We ran r2SCAN+rVV10 on Pt3P2S8 (space group P-3m1) and found that its unit cell volume is 307.4 Å³, its number of formula units Z is 1 and its volume per atom is 23.65 Å³.
When InGeGaSe₃ (space group Fmm2) is calculated with DFT-HSE06, the conventional cell volume is 555.3 Å³, the number of atoms in the cell is 24 and the volume per atom is 23.14 Å³.
When Na₂PtH₄ (space group P4/mmm) is calculated with r2SCANh, the cell volume V is 88.48 Å³ and the number of atoms in the cell is 7.
When Li₂CaPuS₄ (space group I4̄m2) is calculated with DFT-r2SCAN, the unit cell volume is 334.9 Å³ and the number of atoms in the cell is 16.
We ran SevenNet-l3i5 (machine-learned potential) on GaAl3P2As2 (space group Amm2) and found that its cell volume V (16 atoms) is 352.5 Å³.
When Mg₂V₂O₅(OH)₃ (space group P1) is calculated with r2SCAN+D3, the unit cell volume (15 atoms) is 129.5 Å³ and the volume per atom is 8.630 Å³.
When NiSO4 (space group P21/m) is calculated with r2SCAN+U+rVV10, the unit cell volume is 137.2 Å³ and the number of formula units Z is 2.
We ran DFT-PBE on Sr₂CaMgF₈ (space group I4/mmm) and found that its volume of the unit cell is 346.0 Å³ and its number of formula units Z is 2.